First-principles data

crystal, symmetry, method, result
Ca3Pt3Si, C2/m, r²SCAN, calculated E_g^SOC 0.00 eV
Y5NiPb3, P6_3/mcm, r²SCAN, calculated E_g^SOC 0.00 eV
BaLa5Te6, C2/m, r2SCAN+rVV10, calculated E_g^SOC 0.00 eV
Y5ScIr6, Cmmm, r²SCAN, calculated E_g^SOC 0.00 eV
La3YAu2, Pmc2_1, r²SCAN, calculated E_g^SOC 0.00 eV
La2Zn2SbAsO2, P2/m, HSE, calculated E_g^SOC 1.12 eV; formation energy ΔE_cp relative to the most competing phases 62 meV atom⁻¹
Hf2Be17, R-3m, r²SCAN, calculated E_g^SOC 0.00 eV
CsCuIrS3, P2_1/m, HSE, calculated E_g^SOC 0.00 eV